DFT results

Q: What does r2SCAN + spin-orbit coupling give for Ag4ZrSe4 in I-42m?
A: The undoped thermopower S at 900 K with relaxation time inversely proportional to the DOS is -750 μV K⁻¹.

Q: What does r2SCAN + spin-orbit coupling give for YCuS<sub>2</sub> in P2<sub>1</sub>2<sub>1</sub>2<sub>1</sub>, no. 19 (remark: The undoped crystal's own electrons and holes change the coefficient by 10 μV/K or more up to 10¹⁸ per cm³ at 900 K, and the second set's often at heavier doping and lower temperature too. Those values hang on the gap, and on giving electrons and holes the same relaxation time. r2SCAN usually makes a gap too narrow. HSE06 gives these bands a gap of 2.10 eV)?
A: The undoped thermopower S at 900 K with relaxation time inversely proportional to the DOS is -725 μV K⁻¹.

Task: estimate the HSE06 + spin-orbit coupling result for Ca<sub>3</sub>SnH<sub>2</sub> in Cmcm, no. 63.
Answer: undoped thermopower S at room temperature with relaxation time inversely proportional to the DOS -615 μV K⁻¹, undoped thermopower S at 600 K with relaxation time inversely proportional to the DOS -404 μV K⁻¹ and undoped thermopower S at 900 K with relaxation time inversely proportional to the DOS -312 μV K⁻¹

Q: What does r2SCAN + spin-orbit coupling give for ordered CuIn<sub>0.5</sub>Al<sub>0.5</sub>Se<sub>2</sub> in I-42m, no. 121 (remark: The undoped crystal's own electrons and holes change the coefficient by 10 μV/K or more up to 10¹⁹ per cm³ at 600 K and up to 10¹⁹ at 900 K, and the second set's often at heavier doping and lower temperature too. Those values, of which some even have their sign reversed, hang on the gap, and on giving electrons and holes the same relaxation time. r2SCAN usually makes a gap too narrow. HSE06 gives these bands a gap of 1.14 eV)?
A: The undoped thermopower S at room temperature with relaxation time inversely proportional to the DOS is -661 μV K⁻¹, the undoped thermopower S at 600 K with relaxation time inversely proportional to the DOS is -311 μV K⁻¹ and the undoped thermopower S at 900 K with relaxation time inversely proportional to the DOS is -196 μV K⁻¹.

Q: What does r2SCAN + spin-orbit coupling give for BiSbTe<sub>3</sub> in P2/m, no. 10 (remark: The undoped crystal's own electrons and holes change the coefficient by 10 μV/K or more up to 10¹⁹ per cm³ at 300 K, up to 10²⁰ at 600 K and up to 10²⁰ at 900 K, and the second set's often at heavier doping and lower temperature too. Those values hang on the gap, and on giving electrons and holes the same relaxation time. r2SCAN usually makes a gap too narrow. HSE06 gives these bands a gap of 0.12 eV)?
A: The undoped thermopower S at room temperature with relaxation time inversely proportional to the DOS is -80 μV K⁻¹, the undoped thermopower S at 600 K with relaxation time inversely proportional to the DOS is -94 μV K⁻¹ and the undoped thermopower S at 900 K with relaxation time inversely proportional to the DOS is -89 μV K⁻¹.

Task: estimate the HSE06 + spin-orbit coupling result for CuAuSe4 in P21/m.
Answer: undoped thermopower S at 600 K with relaxation time inversely proportional to the DOS -295 μV K⁻¹ and undoped thermopower S at 900 K with relaxation time inversely proportional to the DOS -216 μV K⁻¹

Q: What does r2SCAN + spin-orbit coupling give for Sr<sub>3</sub>BN<sub>3</sub> in P4/mmm, no. 123 (remark: The undoped crystal's own electrons and holes change the coefficient by 10 μV/K or more up to 10¹⁸ per cm³ at 900 K, and the second set's often at heavier doping and lower temperature too. Those values hang on the gap, and on giving electrons and holes the same relaxation time. r2SCAN usually makes a gap too narrow. HSE06 gives these bands a gap of 1.30 eV)?
A: The undoped thermopower S at 600 K with relaxation time inversely proportional to the DOS is -708 μV K⁻¹ and the undoped thermopower S at 900 K with relaxation time inversely proportional to the DOS is -481 μV K⁻¹.

Q: What does r2SCAN + spin-orbit coupling give for Ba2ZnSbN in P21/m (remark: The undoped crystal's own electrons and holes change the coefficient by 10 μV/K or more up to 10¹⁸ per cm³ at 600 K and up to 10¹⁹ at 900 K, and the second set's often at heavier doping and lower temperature too. Those values hang on the gap, and on giving electrons and holes the same relaxation time. r2SCAN usually makes a gap too narrow. HSE06 gives these bands a gap of 0.96 eV)?
A: The undoped thermopower S at room temperature with relaxation time inversely proportional to the DOS is 941 μV K⁻¹, the undoped thermopower S at 600 K with relaxation time inversely proportional to the DOS is 493 μV K⁻¹ and the undoped thermopower S at 900 K with relaxation time inversely proportional to the DOS is 352 μV K⁻¹.

Q: What does r2SCAN + spin-orbit coupling give for BaSn<sub>2</sub>O<sub>3</sub> in C2/c, no. 15?
A: The undoped thermopower S at 900 K with relaxation time inversely proportional to the DOS is -22 μV K⁻¹.

Q: What does r2SCAN + spin-orbit coupling give for SrZn<sub>2</sub>N<sub>2</sub> in P-3m1, no. 164 (remark: The undoped crystal's own electrons and holes change the coefficient by 10 μV/K or more up to 10¹⁸ per cm³ at 900 K, and the second set's often at heavier doping and lower temperature too. Those values hang on the gap, and on giving electrons and holes the same relaxation time. r2SCAN usually makes a gap too narrow. HSE06 gives these bands a gap of 1.65 eV)?
A: The undoped thermopower S at 600 K with relaxation time inversely proportional to the DOS is -770 μV K⁻¹ and the undoped thermopower S at 900 K with relaxation time inversely proportional to the DOS is -504 μV K⁻¹.

Task: estimate the HSE06 + spin-orbit coupling result for Ba<sub>2</sub>ZrSe<sub>2</sub>S<sub>2</sub> in I4/mmm, no. 139.
Answer: undoped thermopower S at 600 K with relaxation time inversely proportional to the DOS -798 μV K⁻¹ and undoped thermopower S at 900 K with relaxation time inversely proportional to the DOS -613 μV K⁻¹

Q: What does HSE06 give for Er<sub>2</sub>NiAs<sub>2</sub> in P6<sub>3</sub>/mmc, no. 194?
A: The undoped thermopower S at room temperature with relaxation time inversely proportional to the DOS is 23 μV K⁻¹, the undoped thermopower S at 600 K with relaxation time inversely proportional to the DOS is 18 μV K⁻¹ and the undoped thermopower S at 900 K with relaxation time inversely proportional to the DOS is 17 μV K⁻¹.

Q: What does HSE06 + spin-orbit coupling give for ordered CdTe<sub>0.875</sub>Se<sub>0.125</sub> in F-43m, no. 216?
A: The undoped thermopower S at 600 K with relaxation time inversely proportional to the DOS is -933 μV K⁻¹ and the undoped thermopower S at 900 K with relaxation time inversely proportional to the DOS is -622 μV K⁻¹.

Q: What does r2SCAN + spin-orbit coupling give for In4SeS5 in Pmmn (remark: The undoped crystal's own electrons and holes change the coefficient by 10 μV/K or more up to 10¹⁹ per cm³ at 900 K, and the second set's often at heavier doping and lower temperature too. Those values hang on the gap, and on giving electrons and holes the same relaxation time. r2SCAN usually makes a gap too narrow. HSE06 gives these bands a gap of 1.27 eV)?
A: The undoped thermopower S at 600 K with relaxation time inversely proportional to the DOS is -656 μV K⁻¹ and the undoped thermopower S at 900 K with relaxation time inversely proportional to the DOS is -420 μV K⁻¹.

Q: What does HSE06 + spin-orbit coupling give for GaSe<sub>2</sub> in P-1, no. 2?
A: The undoped thermopower S at 900 K with relaxation time inversely proportional to the DOS is -738 μV K⁻¹.

Q: What does HSE06 + spin-orbit coupling give for Sr2GaGeP in P21/m?
A: The undoped thermopower S at room temperature with relaxation time inversely proportional to the DOS is 619 μV K⁻¹, the undoped thermopower S at 600 K with relaxation time inversely proportional to the DOS is 331 μV K⁻¹ and the undoped thermopower S at 900 K with relaxation time inversely proportional to the DOS is 230 μV K⁻¹.

Q: What does r2SCAN + spin-orbit coupling give for Sr<sub>2</sub>Ca<sub>2</sub>As<sub>2</sub>O in I4/mmm, no. 139?
A: The undoped thermopower S at 900 K with relaxation time inversely proportional to the DOS is -720 μV K⁻¹.

Q: What does HSE06 give for DyCuPb in P63mc?
A: The undoped thermopower S at room temperature with relaxation time inversely proportional to the DOS is 8 μV K⁻¹, the undoped thermopower S at 600 K with relaxation time inversely proportional to the DOS is 21 μV K⁻¹ and the undoped thermopower S at 900 K with relaxation time inversely proportional to the DOS is 30 μV K⁻¹.

Task: estimate the r2SCAN + spin-orbit coupling result for BaZnSbF in P4/nmm, no. 129 (remark: The undoped crystal's own electrons and holes change the coefficient by 10 μV/K or more up to 10²⁰ per cm³ at 300 K, up to 10²⁰ at 600 K and up to 10²¹ at 900 K, and the second set's often at heavier doping and lower temperature too. Those values, of which some even have their sign reversed, hang on the overlap, and on giving electrons and holes the same relaxation time. r2SCAN can close a real gap).
Answer: undoped thermopower S at room temperature with relaxation time inversely proportional to the DOS -59 μV K⁻¹, undoped thermopower S at 600 K with relaxation time inversely proportional to the DOS -91 μV K⁻¹ and undoped thermopower S at 900 K with relaxation time inversely proportional to the DOS -94 μV K⁻¹

Q: What does HSE06 + spin-orbit coupling give for NaCl-type ZnSe?
A: The undoped thermopower S at room temperature with relaxation time inversely proportional to the DOS is -106 μV K⁻¹, the undoped thermopower S at 600 K with relaxation time inversely proportional to the DOS is -77 μV K⁻¹ and the undoped thermopower S at 900 K with relaxation time inversely proportional to the DOS is -67 μV K⁻¹.

Q: What does HSE06 + spin-orbit coupling give for MgHgSe2 in Pmn21?
A: The undoped thermopower S at 900 K with relaxation time inversely proportional to the DOS is -719 μV K⁻¹.

Task: estimate the r2SCAN + spin-orbit coupling result for Sb<sub>2</sub>O<sub>5</sub> in C2/c, no. 15 (remark: The undoped crystal's own electrons and holes change the coefficient by 10 μV/K or more up to 10¹⁸ per cm³ at 900 K, and the second set's often at heavier doping and lower temperature too. Those values hang on the gap, and on giving electrons and holes the same relaxation time. r2SCAN usually makes a gap too narrow. HSE06 gives these bands a gap of 2.34 eV).
Answer: undoped thermopower S at 900 K with relaxation time inversely proportional to the DOS -685 μV K⁻¹

Q: What does r2SCAN + spin-orbit coupling give for beta-TeI in C2/m, no. 12 (remark: The undoped crystal's own electrons and holes change the coefficient by 10 μV/K or more up to 10¹⁸ per cm³ at 600 K and up to 10¹⁹ at 900 K, and the second set's often at heavier doping and lower temperature too. Those values, of which some even have their sign reversed, hang on the gap, and on giving electrons and holes the same relaxation time. r2SCAN usually makes a gap too narrow)?
A: The undoped thermopower S at 600 K with relaxation time inversely proportional to the DOS is -623 μV K⁻¹ and the undoped thermopower S at 900 K with relaxation time inversely proportional to the DOS is -441 μV K⁻¹.

Q: What does HSE06 + spin-orbit coupling give for SiAs4Se8 in F-43m?
A: The undoped thermopower S at 600 K with relaxation time inversely proportional to the DOS is -763 μV K⁻¹ and the undoped thermopower S at 900 K with relaxation time inversely proportional to the DOS is -525 μV K⁻¹.

Q: What does HSE06 + spin-orbit coupling give for ordered AlSb<sub>0.5</sub>As<sub>0.5</sub> in I-42d, no. 122?
A: The undoped thermopower S at 900 K with relaxation time inversely proportional to the DOS is -245 μV K⁻¹.

Q: What does r2SCAN + spin-orbit coupling give for InGaS2 in I4/mcm (remark: The undoped crystal's own electrons and holes change the coefficient by 10 μV/K or more up to 10²⁰ per cm³ at 300 K, up to 10²⁰ at 600 K and up to 10²⁰ at 900 K, and the second set's often at heavier doping and lower temperature too. Those values, of which some even have their sign reversed, hang on the overlap, and on giving electrons and holes the same relaxation time. r2SCAN can close a real gap. HSE06 gives these bands no gap)?
A: The undoped thermopower S at room temperature with relaxation time inversely proportional to the DOS is -95 μV K⁻¹, the undoped thermopower S at 600 K with relaxation time inversely proportional to the DOS is -87 μV K⁻¹ and the undoped thermopower S at 900 K with relaxation time inversely proportional to the DOS is -78 μV K⁻¹.

Q: What does r2SCAN + spin-orbit coupling give for ordered Mg<sub>0.5</sub>Hg<sub>0.5</sub>Te in I-42d, no. 122?
A: The undoped thermopower S at 600 K with relaxation time inversely proportional to the DOS is -875 μV K⁻¹ and the undoped thermopower S at 900 K with relaxation time inversely proportional to the DOS is -580 μV K⁻¹.

Q: What does HSE06 + spin-orbit coupling give for defect chalcopyrite ZnGa<sub>2</sub>Te<sub>4</sub>?
A: The undoped thermopower S at 900 K with relaxation time inversely proportional to the DOS is -118 μV K⁻¹.

Q: What does r2SCAN + spin-orbit coupling give for As<sub>2</sub>Se<sub>3</sub> in R-3m, no. 166 (remark: The undoped crystal's own electrons and holes change the coefficient by 10 μV/K or more up to 10¹⁸ per cm³ at 600 K and up to 10¹⁹ at 900 K, and the second set's often at heavier doping and lower temperature too. Those values, of which some even have their sign reversed, hang on the gap, and on giving electrons and holes the same relaxation time. r2SCAN usually makes a gap too narrow. HSE06 gives these bands a gap of 0.74 eV)?
A: The undoped thermopower S at room temperature with relaxation time inversely proportional to the DOS is -820 μV K⁻¹, the undoped thermopower S at 600 K with relaxation time inversely proportional to the DOS is -397 μV K⁻¹ and the undoped thermopower S at 900 K with relaxation time inversely proportional to the DOS is -258 μV K⁻¹.

Task: estimate the r2SCAN + spin-orbit coupling result for Ag<sub>3</sub>SiF<sub>7</sub> in Cm, no. 8 (remark: The undoped crystal's own electrons and holes change the coefficient by 10 μV/K or more up to 10¹⁸ per cm³ at 900 K, and the second set's often at heavier doping and lower temperature too. Those values hang on the gap, and on giving electrons and holes the same relaxation time. r2SCAN usually makes a gap too narrow. HSE06 gives these bands a gap of 2.96 eV; The holes are so heavy that they may hop rather than move in bands, which the calculation assumes).
Answer: undoped thermopower S at 900 K with relaxation time inversely proportional to the DOS -882 μV K⁻¹

Q: What does r2SCAN + spin-orbit coupling give for AgVF<sub>6</sub> in P4<sub>2</sub>/mcm, no. 132 (remark: The undoped crystal's own electrons and holes change the coefficient by 10 μV/K or more up to 10¹⁹ per cm³ at 900 K, and the second set's often at heavier doping and lower temperature too. Those values hang on the gap, and on giving electrons and holes the same relaxation time. r2SCAN usually makes a gap too narrow. HSE06 gives these bands a gap of 2.40 eV; The holes are so heavy that they may hop rather than move in bands, which the calculation assumes)?
A: The undoped thermopower S at 600 K with relaxation time inversely proportional to the DOS is 978 μV K⁻¹ and the undoped thermopower S at 900 K with relaxation time inversely proportional to the DOS is 648 μV K⁻¹.

Task: estimate the r2SCAN + spin-orbit coupling result for BaCdPF in P4/nmm, no. 129.
Answer: undoped thermopower S at 900 K with relaxation time inversely proportional to the DOS -764 μV K⁻¹